First-principles data

According to r2SCAN+rVV10, SrRhPdBi₂ (P2₁/m) has an imaginary dielectric function ε_2 (interband only) at 0.5 eV of 50, an imaginary dielectric function ε_2 (interband only) at 0.75 eV of 30, an imaginary dielectric function ε_2 (interband only) at 1 eV of 31, an imaginary dielectric function ε_2 (interband only) at 1.25 eV of 25, an imaginary dielectric function ε_2 (interband only) at 1.5 eV of 17 and an imaginary dielectric function ε_2 (interband only) at 2 eV of 11.
At the DFT-r2SCAN level, Zr₃IrAu₂Zn₃ (P6̄2m) shows a theoretical band gap E_g of 0.00 eV.
According to DFT-r2SCAN, Ti₄Ni₃Pd (R3̄m) has a theoretical band gap E_g of 0.00 eV.
According to rVV10, LuHAt2 (P63/mmc) (at 2 GPa) has a V/N of 26.2 Å^3/atom.
According to DFT-r2SCAN, Ac₂H₅ (I4₁/amd) has an EFG tensor eigenvalue V_zz for Ac of 4.29 ×10²¹ V/m² and a η of the EFG at Ac of 0.12.
At the r2SCAN+rVV10 with HSE06 band edges level, the Cr_{Ga} defect in Ga₄GeSb₂Te (I4̄2m) (in the growth regime where the defect forms most readily) shows a charge-state +1 formation energy (E_F at the VB maximum) of 1.91 eV, a charge-state 0 formation energy (E_F at the VB maximum) of 1.65 eV, a charge-state -1 formation energy (E_F at the VB maximum) of 2.10 eV and a charge-state -2 formation energy (E_F at the VB maximum) of 3.09 eV.
According to DFT-r2SCAN, Zr₃NiIr₂GaAl₂ (Amm2) has an average interband contribution to Im(ε) in the 800–2500 nm range of 30.
At the DFT-r2SCAN level, LaAm₄O(BO₃)₃ (Cm) shows a V/N of 14.5 Å^3/atom.
According to r2SCAN+rVV10 shifted to the HSE06 gap, RaMg₂Bi₂ (P3̄m1) has a theoretical absorption onset relative to the band gap of 0.16 eV, a direct optical absorption onset E_onset at 10 μm⁻¹ of 1.92 eV, a coefficient of direct absorption for 589 nm light of 22 per μm and an ideal solar conversion efficiency of a 0.5 micron thick PV cell without phonon-assisted absorption of 24.4 %.
According to r2SCAN+rVV10 with HSE06 band edges, R-3m BaSiF6(10-10) on Ia-3 Sc2O3(100) has a VBM of BaSiF₆ relative to Sc₂O₃ of -3.52 eV and a CBM of BaSiF₆ relative to Sc₂O₃ of 1.11 eV.
According to GFN1-xTB (tight binding), zinc blende SiSn (biaxial ε_∥ = +0.75%, (111) plane) has an E(ε) − E(0) of 0.971 meV atom⁻¹ and an average in-plane stress (tensile positive) of 0.790 GPa.
At the DFT-r2SCAN level, Sc₇Cu₂Te₂ (Imm2) shows a net spin magnetic moment including spin–orbit interaction of 1.42 μB per formula unit.
At the DFT-r2SCAN level, wurtsalt ZnZrN₂ (P3m1) (600 K) shows a κ_ph ∥ a of 4.0 W/mK, a phonon thermal conductivity along b of 4.0 W/mK and a κ_ph ∥ c of 3.4 W/mK.
At the r2SCAN+rVV10 level, NaUSn2S6 (R3) shows an ab-plane effective electron mass of 2.0 m_0 and an effective mass of electrons along the crystallographic c axis of 2.5 m_0.
According to DFT-r2SCAN, Pa₂SbN₂ (I4/mmm) has a net magnetization of 0.12 T and an electron spin polarisation at ε_F of 91 %.
At the DFT-r2SCAN level, La₃PdO₆ (R3̄) shows an elastic stiffness constant C11 of 240 GPa, an elastic stiffness constant C12 of 113 GPa, an elastic stiffness constant C13 of 90.7 GPa, an elastic stiffness constant C33 of 169 GPa, an elastic stiffness constant C44 of 48.1 GPa and an elastic stiffness constant C14 of 3.8 GPa.